First-principles data

Mg₆AgIn₂ (P-62m, no. 189) by r2SCAN meta-GGA => hyperbolic bandwidth 0.00 eV, mean interband ε″ (800–2500 nm) 59
MgZn₂P₂ (P-3m1, no. 164) by r2SCAN meta-GGA => high-frequency dielectric constant 10.6, ε_ionic 14.9, optical index n 3.26, linear birefringence 0.035, sub-gap reflectivity R 0.281, electronic polarizability volume 15.7 Å³ per formula unit
UO2(O2)·4H2O (C2/c) by r²SCAN+rVV10 => incompressibility 28 GPa
LaMnOSe2 (C2/m), (101) surface, ending in O over Se by r2SCAN meta-GGA => mean in-plane tensile surface stress 1.6 N/m
RbAg3Ca4F12 (Im-3) by r2SCAN meta-GGA => avg. Bader charge (Rb) 0.90 e, avg. Bader charge (Ag) 0.76 e, avg. Bader charge (Ca) 1.67 e, avg. Bader charge (F) -0.82 e
HfSn₂F₈ (C2/m, no. 12), electron carriers by r²SCAN+SOC => thermoelectric power (TEP) at 600 K with doping of 1e+18 per cubic centimetre -713 μV/K, thermoelectric power (TEP) at 600 K with doping of 1e+19 per cubic centimetre -515 μV/K, thermoelectric power (TEP) at 600 K with doping of 1e+20 per cubic centimetre -317 μV/K, thermoelectric power (TEP) at 600 K with doping of 1e+21 per cubic centimetre -123 μV/K
Pb2Ti3O8 (C2/m), Al on Ti's site, site 2a at 0 0 0 by r²SCAN+rVV10 with HSE06 band edges => E_c − ε(1+/1-) 2.57 eV
amorphous (SiO₂)₀.₈₀₂(P₂O₅)₀.₁₆₈(K₂O)₀.₀₃ by r²SCAN+rVV10 (remark: a learned potential made the glass; the cells have voids) => mass density 2.33 g/cc